At the HSE06 level, hafnium dioxide (P42/nmc, no. 137) shows a conventional cell volume (6 atoms) of 66.31 Å³.

At the AM05 level, ScHf2Ir3 (P4/mmm, no. 123) shows a conventional cell volume (Z = 1) of 99.97 Å³.